[r²SCAN+rVV10 with HSE06 band edges] tetragonal In2Te3 (I41md), I replacing Te, Wyck. 4a, frac. coords. 0 0 0.61, most defect-favoring growth limit: defect formation energy at the valence band maximum (q = +1) = 0.42 eV, defect formation energy at the valence band maximum (q = -1) = 2.65 eV
[r²SCAN with HSE06 band edges] monoclinic Mo2O9Zn3 (P21/m), Cr replacing Zn, Wyck. 2a, frac. coords. 0 0 0, most defect-favoring growth limit (remark: further charges may be stable): defect formation energy at the valence band maximum (q = +2) = -2.75 eV, defect formation energy at the valence band maximum (q = +1) = -2.14 eV, defect formation energy at the valence band maximum (q = 0) = 1.31 eV
[r²SCAN+rVV10 with HSE06 band edges] monoclinic BiITe (P21/m), antisite Bi on the Te sublattice, in equilibrium with the host's decomposition products (remark: further charges may be stable): defect formation energy at the valence band maximum (q = +3) = 0.09 eV, defect formation energy at the valence band maximum (q = +2) = 0.49 eV, defect formation energy at the valence band maximum (q = +1) = 0.74 eV, defect formation energy at the valence band maximum (q = 0) = 0.95 eV, defect formation energy at the valence band maximum (q = -1) = 1.56 eV
[r²SCAN with HSE06 band edges] orthorhombic Ba2SiO4 (Pnma), C on O's site, site 4c at 0.49 0.25 0.58, in the growth that favours it most: defect formation energy at the valence band maximum (q = 0) = 3.29 eV, defect formation energy at the valence band maximum (q = -1) = 7.00 eV, defect formation energy at the valence band maximum (q = -2) = 11.44 eV
[r²SCAN+rVV10 with HSE06 band edges] KSb (P21/c), Sn on Sb's site, site 4e at 0.32 0.17 0.62, in the growth that favours it most: defect formation energy at the valence band maximum (q = +1) = 0.53 eV, defect formation energy at the valence band maximum (q = 0) = 0.53 eV, defect formation energy at the valence band maximum (q = -1) = 1.27 eV
[r²SCAN+rVV10 with HSE06 band edges] Tl2SiS3 (P-1), F on S's site, site 2i at 0.3 0.75 0.6, in the growth that favours it most: defect formation energy at the valence band maximum (q = +1) = -0.92 eV, defect formation energy at the valence band maximum (q = -1) = 3.38 eV
[r²SCAN+rVV10 with HSE06 band edges] tetragonal Ga4GeSb2Te (I-42m), Ga-site vacancy, growth conditions giving the lowest defect formation energy: defect formation energy at the valence band maximum (q = +1) = 2.68 eV, defect formation energy at the valence band maximum (q = 0) = 2.65 eV, defect formation energy at the valence band maximum (q = -2) = 2.92 eV, defect formation energy at the valence band maximum (q = -3) = 3.53 eV
[r²SCAN+rVV10 with HSE06 band edges] orthorhombic InScTe3 (Cmc21), Co replacing Sc, growth conditions giving the lowest defect formation energy: defect formation energy at the valence band maximum (q = 0) = 1.15 eV, defect formation energy at the valence band maximum (q = -1) = 1.44 eV, defect formation energy at the valence band maximum (q = -2) = 2.49 eV
[r²SCAN with HSE06 band edges] Na2PdO2 (Immm), interstitial Pd, in the growth that favours it most (remark: further charges may be stable): defect formation energy at the valence band maximum (q = 0) = 3.24 eV
[r²SCAN with HSE06 band edges] monoclinic O12S3Sb2 (P21/c), Zr replacing Sb, Wyck. 4e, frac. coords 0.12 0.2 0.44, defect's lowest-energy growth limit: defect formation energy at the valence band maximum (q = +1) = -1.50 eV, defect formation energy at the valence band maximum (q = 0) = 2.66 eV, defect formation energy at the valence band maximum (q = -1) = 7.32 eV
[r²SCAN with HSE06 band edges] Ruddlesden–Popper Ba3O7Sn2, native Sn interstitial, growth conditions giving the lowest defect formation energy (remark: further charges may be stable): defect formation energy at the valence band maximum (q = 0) = 7.48 eV
[r²SCAN+rVV10 with HSE06 band edges] C14H10Br2Cu2N4 (C2/c), S on N's site, site 8f at 0.07 0.27 0.09, in equilibrium with the phases into which the crystal would decompose (remark: further charges may be stable): defect formation energy at the valence band maximum (q = 0) = 1.97 eV, defect formation energy at the valence band maximum (q = -1) = 3.57 eV
[r²SCAN+rVV10 with HSE06 band edges] trigonal Mo2S4Se2W (P3m1), S-site vacancy, 1b site at fractional coordinates 1/3, 2/3, 0.42, optimal growth conditions for forming this defect: defect formation energy at the valence band maximum (q = 0) = 1.93 eV, defect formation energy at the valence band maximum (q = -1) = 2.84 eV, defect formation energy at the valence band maximum (q = -2) = 4.22 eV
[r²SCAN with HSE06 band edges] CsBa2Ta3O10 (P4/mmm), Ba on Cs's site, in the growth that favours it most (remark: further charges may be stable): defect formation energy at the valence band maximum (q = +1) = -3.47 eV
[r²SCAN with HSE06 band edges] orthorhombic O3SeZn (Pnma), F replacing O, 8d (0.19, 0.08, 0.37), at the defect's most favourable chemical potentials: defect formation energy at the valence band maximum (q = +1) = -0.85 eV, defect formation energy at the valence band maximum (q = 0) = 1.69 eV, defect formation energy at the valence band maximum (q = -1) = 4.98 eV
[r²SCAN with HSE06 band edges] minrecordite C2CaO6Zn, interstitial H, growth conditions giving the lowest defect formation energy: defect formation energy at the valence band maximum (q = +1) = -1.40 eV, defect formation energy at the valence band maximum (q = -1) = 4.94 eV
[r²SCAN with HSE06 band edges] YPtSb (F-43m), Sn on Sb's site, in the growth that favours it most (remark: Its formation energy is below zero at every Fermi level, so either the crystal takes up this defect in bulk, or a competing phase that would limit it isn't listed): defect formation energy at the valence band maximum (q = 0) = -0.13 eV, defect formation energy at the valence band maximum (q = -1) = -0.11 eV
[r²SCAN with HSE06 band edges] CuInHfS4 (Imma), Cu on In's site, in the growth that favours it most: defect formation energy at the valence band maximum (q = -1) = 1.40 eV, defect formation energy at the valence band maximum (q = -2) = 2.45 eV
[r²SCAN with HSE06 band edges] triclinic Al10B12Ba8O41 (P-1), O-site vacancy, most favourable growth environment for this defect, position 2i, (x, y, z) = (0.32, 0.29, 0.09): defect formation energy at the valence band maximum (q = +2) = -4.02 eV, defect formation energy at the valence band maximum (q = +1) = -0.84 eV, defect formation energy at the valence band maximum (q = 0) = 1.99 eV, defect formation energy at the valence band maximum (q = -1) = 8.05 eV, defect formation energy at the valence band maximum (q = -2) = 14.51 eV, defect formation energy at the valence band maximum (q = -3) = 20.94 eV
[r²SCAN+rVV10 with HSE06 band edges] monoclinic C11H13ClN2O2 (P21), F replacing O, 2a site (0.41, 0.21, 0.93), in equilibrium with the host's decomposition products: defect formation energy at the valence band maximum (q = +1) = 1.54 eV, defect formation energy at the valence band maximum (q = 0) = 2.73 eV, defect formation energy at the valence band maximum (q = -1) = 6.07 eV
[r²SCAN with HSE06 band edges] monoclinic O3Sc2, Cl replacing O, Wyck. 2a, frac. coords. 0 0 0, most defect-favoring growth limit (remark: further charges may be stable): defect formation energy at the valence band maximum (q = +1) = -2.33 eV
[r²SCAN with HSE06 band edges] alpha-Ga4GeO8, Mg replacing Ga, most favourable growth environment for this defect, position 4i, (x, y, z) = (0.24, 0, 0.64) (remark: further charges may be stable): defect formation energy at the valence band maximum (q = +1) = 2.03 eV, defect formation energy at the valence band maximum (q = 0) = 1.70 eV, defect formation energy at the valence band maximum (q = -1) = 3.11 eV
[r²SCAN with HSE06 band edges] monoclinic CuGaSTe (Cc), antisite S on the Te sublattice, growth conditions giving the lowest defect formation energy: defect formation energy at the valence band maximum (q = 0) = 0.20 eV, defect formation energy at the valence band maximum (q = -1) = 2.18 eV, defect formation energy at the valence band maximum (q = -2) = 4.00 eV
[r²SCAN with HSE06 band edges] monoclinic Ga6O14Sr5 (P21/c), F replacing O, Wyck. 4e, frac. coords 0.11 0.72 0.91, defect's lowest-energy growth limit: defect formation energy at the valence band maximum (q = +1) = -1.98 eV, defect formation energy at the valence band maximum (q = -1) = 6.30 eV
[r²SCAN with HSE06 band edges] tetragonal BeN4Si2Zn (I-4), O replacing N, growth conditions giving the lowest defect formation energy (remark: further charges may be stable): defect formation energy at the valence band maximum (q = +1) = -1.78 eV, defect formation energy at the valence band maximum (q = -1) = 7.62 eV
[r²SCAN+rVV10 with HSE06 band edges] Ba2InSbSe5 (Cmc21), Mg on In's site, in the growth that favours it most (remark: By its imaginary polar vibration the perfect crystal would distort at 0 K, and these numbers are for the undistorted form): defect formation energy at the valence band maximum (q = +1) = 0.76 eV, defect formation energy at the valence band maximum (q = 0) = 0.63 eV, defect formation energy at the valence band maximum (q = -1) = 0.64 eV
[r²SCAN with HSE06 band edges] trigonal O6SbScTi (P-31c), Pm replacing Sc, growth conditions giving the lowest defect formation energy: defect formation energy at the valence band maximum (q = 0) = 0.25 eV
[r²SCAN with HSE06 band edges] rhombohedral InS2Sc (R-3m), native In interstitial, growth conditions giving the lowest defect formation energy: defect formation energy at the valence band maximum (q = +1) = 0.35 eV, defect formation energy at the valence band maximum (q = 0) = 1.10 eV, defect formation energy at the valence band maximum (q = -1) = 1.56 eV
[r²SCAN with HSE06 band edges] monoclinic Ga3N4Sc (Cm), interstitial H, growth conditions giving the lowest defect formation energy: defect formation energy at the valence band maximum (q = +1) = -0.87 eV, defect formation energy at the valence band maximum (q = -1) = 4.61 eV
[r²SCAN+rVV10 with HSE06 band edges] In6Se7 (P21/m), F on Se's site, site 2e at 0.16 0.25 0.49, in the growth that favours it most: defect formation energy at the valence band maximum (q = +1) = 0.35 eV, defect formation energy at the valence band maximum (q = 0) = 0.66 eV
[r²SCAN with HSE06 band edges] A-type Dy2O3, Fe replacing Dy, growth conditions giving the lowest defect formation energy: defect formation energy at the valence band maximum (q = -3) = 14.27 eV
[r²SCAN+rVV10 with HSE06 band edges] orthorhombic As4Ba2Sr (Fdd2), Ba-site vacancy, growth conditions giving the lowest defect formation energy (remark: further charges may be stable): defect formation energy at the valence band maximum (q = -2) = 3.21 eV